formula	space group	system	functional	remark	result	measured
trigonal Ba2AgSn6	P-3m1, No. 164	-	DFT (r2SCAN)	-	occupation n_5p per Ba atom 6.0; barium 5p band centre (filled states only, Fermi level at zero) -14.23 eV; occupation n_4d per Ag atom 9.8; silver 4d band centre (filled states only, Fermi level at zero) -5.09 eV; occupation n_5s per Sn atom 1.6; tin 5s band centre (filled states only, Fermi level at zero) -7.12 eV	-
cubic Mg4PtAu3Sb4	P-43m, No. 215	-	DFT (r2SCAN)	doubtful	density of electronic states g(E) within roughly 0.4 eV on either side of the Fermi level 0.170 states/eV per atom	-
Ag2Zn2Ga3	C2/m	-	DFT (r2SCAN)	-	average atomic basin volume of silver from Bader analysis 18.5 Å^3; average atomic basin volume of zinc from Bader analysis 14.7 Å^3; average atomic basin volume of gallium from Bader analysis 16.8 Å^3	-
tetragonal Ni9InSb2	P4/mmm, No. 123	-	DFT (r2SCAN)	-	indium electric field gradient (V_zz) 0.64 ×10²¹ V/m²; In quadrupolar asymmetry parameter η_Q 0.00; modulus of the indium nuclear quadrupole coupling e²Qq/h 12.0 MHz; highest In NQR frequency 2.00 MHz; antimony electric field gradient (V_zz) 0.17 ×10²¹ V/m²; Sb quadrupolar asymmetry parameter η_Q 0.00	-
K3Nb2AsSe11	Cc	-	DFT (r2SCAN)	-	cell length b 13.173 Å; length of lattice vector c 10.042 Å; lattice angle β 100.10 deg	-
NiCu5Zn2	Pbam	-	DFT (r2SCAN)	-	occupation n_3d per Ni atom 9.0; nickel 3d band centre (filled states only, Fermi level at zero) -1.60 eV; occupation n_3d per Cu atom 9.8; copper 3d band centre (filled states only, Fermi level at zero) -3.25 eV; occupation n_3d per Zn atom 10; zinc 3d band centre (filled states only, Fermi level at zero) -7.65 eV	-
orthorhombic ScPt	Pnma, No. 62	-	DFT (r2SCAN)	-	volume-normalized absorption cross section of a small nanosphere in water (400–700 nm) 15 μm²/μm³; volume-normalized absorption cross section of a small nanosphere in water (700–1350 nm) 7.0 μm²/μm³	-
CrPt2	Cm	-	hybrid DFT (HSE06)	doubtful	heat of formation -0.19 eV per atom	-
trigonal GdCrSeO6	P-31c, No. 163	-	r2SCAN+U	-	theoretical direct gap E_g^dir 2.45 eV	-
D024 HfPd3	P63/mmc	-	DFT (r2SCAN)	-	length of lattice vector a 5.615 Å; length of lattice vector c 9.220 Å	a = 5.593, c = 9.193 Å (D0_24)
rhombohedral ScAm6O12	R-3, No. 148	-	DFT (r2SCAN)	-	first-neighbor distance r(Sc–O) 2.13 Å; first-neighbor distance r(Am–O) 2.24 Å	-
triclinic C10H12CuN4O6	P-1, No. 2	-	r2SCAN+rVV10	-	copper electric field gradient (V_zz) -12.3 ×10²¹ V/m²; Cu quadrupolar asymmetry parameter η_Q 0.14; modulus of the copper nuclear quadrupole coupling e²Qq/h 65.5 MHz; highest Cu NQR frequency 32.9 MHz	-
P2TeO7	P-1	at 600 K	r2SCAN+rVV10	-	phonon frequency below which 50% of the heat is carried 61 cm-1; phonon frequency below which 90% of the heat is carried 480 cm-1	-
P4_2/mnm ZnF2(100)/Fd-3m Ge(110)	-	-	r2SCAN+rVV10	-	ideal work of separation (W_sep) 1.16 J m-2; closest atomic contact across the interface 1.87 Å; interfacial dipole 0.465 eV	-
AlAs0.5P0.25Sb0.25/MgS1−xSex (x = 0.4375) heterostructure (substrate: GaAs(110))	-	-	HSE06 + spin-orbit coupling	-	valence band offset (AlAs0.5P0.25Sb0.25 relative to MgS0.5625Se0.4375) 2.225 eV; theoretical energy gap of AlAs0.5P0.25Sb0.25 1.346 eV; theoretical energy gap of MgS0.5625Se0.4375 3.889 eV	-
orthorhombic MgScGaS4	Imma, No. 74	-	hybrid DFT (HSE06)	-	theoretical widest gap in the density of states around E_F 1.387 eV; theoretical energy gap between occupied and unoccupied states 1.387 eV	-
hexagonal NbPtGa	P6_3/mmc, No. 194	-	DFT (r2SCAN)	-	niobium electric field gradient (V_zz) -11.8 ×10²¹ V/m²; Nb quadrupolar asymmetry parameter η_Q 0.00; modulus of the niobium nuclear quadrupole coupling e²Qq/h 91.0 MHz; highest Nb NQR frequency 15.2 MHz; gallium electric field gradient (V_zz) 7.38 ×10²¹ V/m²; Ga quadrupolar asymmetry parameter η_Q 0.00	-
monoclinic Ag4Au	C2/m, No. 12	-	DFT (r2SCAN)	-	bare conduction-electron plasma energy E_p 8.35 eV; lowest principal unscreened plasma frequency 7.98 eV; −Re(ε)/Im(ε) at a wavelength of 633 nm 9.0; solar absorptance α_s (opaque) 11 %; light transmittance τ_v of a 10 nm layer 60 %; bandwidth of hyperbolic dispersion 0.00 eV	-
Ba2SmReO6	Fm-3m	(111) surface, ending in half a plane of Sm over Ba	DFT (r2SCAN)	-	specific surface energy 1.31 J m-2	-
orthorhombic Ti6Fe5Al	Immm, No. 71	pressurized to 4 GPa	DFT-PBEsol	-	density of electronic states g(E) within roughly 0.4 eV on either side of the Fermi level 0.828 states/eV per atom	-
rhombohedral Zr2IrCo	R-3m, No. 166	lattice fixed to that of Ti2IrCo	DFT (r2SCAN)	-	density of electronic states g(E) within roughly 0.4 eV on either side of the Fermi level 0.475 states/eV per atom; highest spin magnetic moment among all atomic sites 1.349 Bohr magnetons	-
zinc orthosilicate-III	-	-	DFT (r2SCAN)	-	magnetic moment per atom 0.00 μB/atom	-
hexagonal SrGdSi4N7	P6_3mc, No. 186	-	DFT (r2SCAN)	-	theoretical band gap E_g 3.22 eV	-
Ca3MnI8	R-3m	-	hybrid DFT (HSE06)	-	theoretical band gap E_g 3.91 eV	-
Ta2V3Mn	P63/mmc	-	DFT (r2SCAN)	-	bare conduction-electron plasma energy E_p 3.21 eV; lowest principal unscreened plasma frequency 3.14 eV; lowest volume plasmon energy E_p 9.92 eV; solar absorptance α_s (opaque) 39 %; light transmittance τ_v of a 10 nm layer 11 %; bandwidth of hyperbolic dispersion 0.00 eV	-
LiCa2AgP2	P-6m2	-	DFT (r2SCAN)	-	single-crystal elastic constant C13 27.79 GPa; single-crystal elastic constant C33 82.75 GPa; single-crystal elastic constant C44 37.18 GPa; ν_H 0.230; longitudinal acoustic velocity (polycrystalline average) 5.719 km/s; S-wave velocity of the polycrystalline material 3.388 km/s	-
tetragonal strontium acetylide	I4/mmm, No. 139	-	BLYP	-	heat of formation -0.20 eV per atom	formation enthalpy -18 kcal/mol, or -0.26 eV/atom (298 K)
rhombohedral ordered GeTe0.5Se0.5	R3m, No. 160	conduction electrons	HSE06 + spin-orbit coupling	-	Seebeck coefficient at 300 K and a carrier concentration of 1e+18 cm⁻³ -461 μV/K; Seebeck coefficient at 300 K and a carrier concentration of 1e+19 cm⁻³ -271 μV/K; Seebeck coefficient at 300 K and a carrier concentration of 1e+20 cm⁻³ -109 μV/K; Seebeck coefficient at 300 K and a carrier concentration of 1e+21 cm⁻³ -28 μV/K	-
trigonal In3SnTe3I2	P3m1, No. 156	-	r2SCAN+rVV10	-	incompressibility 20 GPa	-
Na2AgUS4	P2/m	-	DFT (r2SCAN)	-	VB1–VB2 splitting in the spin channel of the VBM 0.42 eV	-
tetragonal niobium(II) sulfide	I4_1md, No. 109	-	DFT (r2SCAN)	-	niobium electric field gradient (V_zz) 2.38 ×10²¹ V/m²; Nb quadrupolar asymmetry parameter η_Q 0.39; modulus of the niobium nuclear quadrupole coupling e²Qq/h 18.4 MHz; highest Nb NQR frequency 3.03 MHz; sulfur electric field gradient (V_zz) 1.51 ×10²¹ V/m²; S quadrupolar asymmetry parameter η_Q 0.64	-
rhombohedral ordered BaTe0.5S0.5	R-3m, No. 166	-	r2SCAN+rVV10	-	shear modulus 22.0 GPa; E-modulus 55.4 GPa; Poisson's ratio 0.26; ρ_calc 4.80 g/cm³; bulk modulus under hydrostatic loading 38.5 GPa; Ranganathan–Ostoja-Starzewski anisotropy index 1.1	-